r²SCAN+rVV10 run on CsSCN (Pnma, no. 62) finished: rms vibrational amplitude of Cs in the a direction at 298 K = 0.202 angstrom, b-axis RMS displacement of Cs at 298 K = 0.168 angstrom, rms thermal displacement of Cs atoms parallel to c at 298 K = 0.186 angstrom, rms vibrational amplitude of C in the a direction at 298 K = 0.188 angstrom, b-axis RMS displacement of C at 298 K = 0.162 angstrom, rms thermal displacement of C atoms parallel to c at 298 K = 0.174 angstrom
r²SCAN+U run on Ti4V2O9 (Cc) finished: rms vibrational amplitude of Ti in the a direction at 298 K = 0.065 angstrom, b-axis RMS displacement of Ti at 298 K = 0.065 angstrom, rms thermal displacement of Ti atoms parallel to c at 298 K = 0.063 angstrom, rms vibrational amplitude of V in the a direction at 298 K = 0.062 angstrom, b-axis RMS displacement of V at 298 K = 0.062 angstrom, rms thermal displacement of V atoms parallel to c at 298 K = 0.063 angstrom
r²SCAN+rVV10 run on AgYTeSe (Cmm2, no. 35) finished: rms vibrational amplitude of Te in the a direction at 298 K = 0.130 angstrom, b-axis RMS displacement of Te at 298 K = 0.089 angstrom, rms thermal displacement of Te atoms parallel to c at 298 K = 0.104 angstrom, rms vibrational amplitude of Se in the a direction at 298 K = 0.089 angstrom, b-axis RMS displacement of Se at 298 K = 0.130 angstrom, rms thermal displacement of Se atoms parallel to c at 298 K = 0.108 angstrom
r2SCAN meta-GGA run on stannite Cu2HgSnSe4 (I-42m) finished: rms thermal displacement of Se atoms parallel to c at 298 K = 0.112 angstrom, root mean square atomic displacement (Se, ⊥ c, 298 K) = 0.112 angstrom
r2SCAN meta-GGA run on MgTeO4 (P2/c) finished: rms vibrational amplitude of Mg in the a direction at 298 K = 0.075 angstrom, b-axis RMS displacement of Mg at 298 K = 0.075 angstrom, rms thermal displacement of Mg atoms parallel to c at 298 K = 0.069 angstrom, rms vibrational amplitude of Te in the a direction at 298 K = 0.056 angstrom, b-axis RMS displacement of Te at 298 K = 0.053 angstrom, rms thermal displacement of Te atoms parallel to c at 298 K = 0.050 angstrom
r²SCAN+U run on MoLuO4 (C2/c, no. 15) finished: rms vibrational amplitude of O in the a direction at 298 K = 0.077 angstrom, b-axis RMS displacement of O at 298 K = 0.075 angstrom, rms thermal displacement of O atoms parallel to c at 298 K = 0.077 angstrom
r²SCAN+rVV10 run on PdGeSe3 (C2/m) finished: rms vibrational amplitude of Se in the a direction at 298 K = 0.151 angstrom, b-axis RMS displacement of Se at 298 K = 0.094 angstrom, rms thermal displacement of Se atoms parallel to c at 298 K = 0.119 angstrom
r²SCAN+rVV10 run on Cr2Se3S (P3m1, no. 156) finished: rms thermal displacement of Cr atoms parallel to c at 298 K = 0.093 angstrom, root mean square atomic displacement (Cr, ⊥ c, 298 K) = 0.082 angstrom, rms thermal displacement of Se atoms parallel to c at 298 K = 0.092 angstrom, root mean square atomic displacement (Se, ⊥ c, 298 K) = 0.090 angstrom, rms thermal displacement of S atoms parallel to c at 298 K = 0.093 angstrom, root mean square atomic displacement (S, ⊥ c, 298 K) = 0.092 angstrom
r²SCAN+rVV10 run on Er6CsCI12 (R-3, no. 148) finished: rms thermal displacement of Cs atoms parallel to c at 298 K = 0.201 angstrom, root mean square atomic displacement (Cs, ⊥ c, 298 K) = 0.197 angstrom, rms thermal displacement of Er atoms parallel to c at 298 K = 0.100 angstrom, root mean square atomic displacement (Er, ⊥ c, 298 K) = 0.104 angstrom, rms thermal displacement of C atoms parallel to c at 298 K = 0.150 angstrom, root mean square atomic displacement (C, ⊥ c, 298 K) = 0.133 angstrom
r2SCAN meta-GGA run on FeSi2 (Cmce) finished: rms vibrational amplitude of Fe in the a direction at 298 K = 0.051 angstrom, b-axis RMS displacement of Fe at 298 K = 0.049 angstrom, rms thermal displacement of Fe atoms parallel to c at 298 K = 0.049 angstrom, rms vibrational amplitude of Si in the a direction at 298 K = 0.058 angstrom, b-axis RMS displacement of Si at 298 K = 0.058 angstrom, rms thermal displacement of Si atoms parallel to c at 298 K = 0.058 angstrom
r²SCAN+U run on MnGeO3 (C2/c, no. 15) finished: rms vibrational amplitude of Mn in the a direction at 298 K = 0.092 angstrom, b-axis RMS displacement of Mn at 298 K = 0.084 angstrom, rms thermal displacement of Mn atoms parallel to c at 298 K = 0.080 angstrom, rms vibrational amplitude of Ge in the a direction at 298 K = 0.066 angstrom, b-axis RMS displacement of Ge at 298 K = 0.073 angstrom, rms thermal displacement of Ge atoms parallel to c at 298 K = 0.068 angstrom
r2SCAN meta-GGA run on BeB2C2 (Pmmn) finished: rms vibrational amplitude of C in the a direction at 298 K = 0.050 angstrom, b-axis RMS displacement of C at 298 K = 0.074 angstrom, rms thermal displacement of C atoms parallel to c at 298 K = 0.050 angstrom